When infinite-layer SrFeO2 (P4/mmm, No. 123) is calculated with HSE06 hybrid DFT, the unit cell volume is 55.28 Å³ and the number of atoms in the cell is 4.
We ran DFT (PBEsol) on TiHf2Si6 (C222, No. 21) and found that its unit cell volume is 273.5 Å³ and its number of formula units Z is 2.
We ran PET-OMat-S (machine-learned potential) on Co2NiSi6 (P-3m1) and found that its unit cell volume is 116.0 Å³ and its number of atoms in the cell is 9.
We ran SevenNet-0 (machine-learned potential) on Zn2Sc3AlO8 (R-3m) and found that its unit cell volume (hexagonal axes, 42 atoms) is 488.0 Å³.
When zeta-niobia is calculated with MACE-MPA-0 (machine-learned potential), the unit cell volume (Z = 4) is 359.8 Å³.
When CuAu-ordered InGaSb2 (P-4m2) is calculated with DFT (PBEsol), the unit cell volume is 126.2 Å³ and the number of formula units Z is 1.
When Zr2Ga6H (I4/mmm) is calculated with r2SCAN meta-GGA, the unit cell volume (Z = 2) is 282.2 Å³.
When Mg2NbB6 (P6/mmm) is calculated with r2SCAN meta-GGA, the unit cell volume (Z = 1) is 83.70 Å³.
When potassium metaaluminate (Fd-3m, No. 227) is calculated with r2SCAN meta-GGA, the unit cell volume is 509.1 Å³ and the number of formula units Z is 8.
When Zn2WO4 (C2221, No. 20) is calculated with r²SCAN+U, the unit cell volume is 626.1 Å³, the number of atoms in the cell is 56 and the volume per atom is 11.18 Å³.
When ZrVN2 (P-6m2) is calculated with PET-OMat-S (machine-learned potential), the unit cell volume is 41.23 Å³ and the number of atoms in the cell is 4.
When W2GaC (R-3m, No. 166) is calculated with r2SCAN meta-GGA, the unit cell volume (hexagonal axes, Z = 3) is 157.3 Å³.
When YAgGa2 (Cmcm) is calculated with r2SCAN meta-GGA, the unit cell volume (Z = 4) is 309.4 Å³.
When titania (C2/c, No. 15) is calculated with rigid-ion Morse (force field), the unit cell volume (48 atoms) is 763.1 Å³.
When Li2BaBi2 (P4/nmm) is calculated with r²SCAN+rVV10, the unit cell volume is 278.4 Å³ and the number of formula units Z is 2.
When W2MoSi6 (I4/mmm, No. 139) is calculated with DFT (PBEsol), the unit cell volume (Z = 2) is 240.3 Å³.
When Sn3Ge3P5N3 (P-6, No. 174) is calculated with r2SCAN meta-GGA, the unit cell volume (14 atoms) is 286.0 Å³ and the volume per atom is 20.43 Å³.
When Ba2TiSnO6 (Pmm2, No. 25) is calculated with rigid-ion Morse (force field) (remark: doubtful), the unit cell volume (10 atoms) is 134.4 Å³.
We ran optB88-vdW on LiCa3OsO6 (R-3c, No. 167) and found that its unit cell volume (hexagonal axes, 66 atoms) is 800.6 Å³ and its volume per atom is 12.13 Å³.
When rock-salt InN (Fm-3m) is calculated with rSCAN, the unit cell volume (Z = 4) is 100.9 Å³.
When lead(II) pyrophosphate (P21/c, No. 14) is calculated with DFT (PBEsol), the unit cell volume is 341.8 Å³ and the number of atoms in the cell is 22.
When Lu2C3N6 (R-3c) is calculated with r2SCAN meta-GGA, the unit cell volume (hexagonal axes, Z = 6) is 1003 Å³.
When Ag10W3O14 (P2) is calculated with HSE06 hybrid DFT, the unit cell volume (27 atoms) is 426.9 Å³.
We ran MACE-MPA-0+D3(BJ) (machine-learned potential) on Rb4Sr4AsPBi2 (I4mm) and found that its unit cell volume is 964.4 Å³, its number of formula units Z is 2 and its volume per atom is 40.18 Å³.
When Rb2Al2PbSn (P4mm, No. 99) is calculated with MACE-MPA-0 (machine-learned potential), the unit cell volume is 202.5 Å³ and the number of formula units Z is 1.
When Ba2PtAl (R3m) is calculated with DFT (PBEsol), the unit cell volume (hexagonal axes, Z = 3) is 438.7 Å³.
We ran r2SCAN meta-GGA on SrCa2Zn4 (Immm, No. 71) and found that its unit cell volume (Z = 2) is 360.5 Å³.
When Mg8TiHg7 (R3m, No. 160) is calculated with r2SCAN meta-GGA, the unit cell volume (hexagonal axes) is 973.9 Å³ and the number of formula units Z is 3.
We ran PET-MAD-S 1.6 (machine-learned potential) on Mg3BN3 (P63/mmc) and found that its unit cell volume is 173.4 Å³ and its number of atoms in the cell is 14.
We ran PET-OMat-S (machine-learned potential) on Cu3AgIn5 (I-4m2, No. 119) and found that its unit cell volume (18 atoms) is 377.0 Å³.
When Sc2ZrInO (P4/mmm, No. 123) is calculated with DFT (PBEsol), the unit cell volume (5 atoms) is 85.97 Å³ and the volume per atom is 17.19 Å³.
We ran DFT (PBEsol) on Al8NbMo3N16H8 (P63/mmc, No. 194) and found that its unit cell volume is 683.3 Å³, its number of atoms in the cell is 72 and its volume per atom is 9.490 Å³.